DFT results

As2B2InP (P3m1); DFT-PBEsol; unit cell volume (Z = 2): 199.2 Å³; volume per atom: 16.60 Å³
AuBa2P2Pd (P-6m2); DFT-HSE06; unit cell volume (6 atoms): 150.0 Å³; volume per atom: 25.00 Å³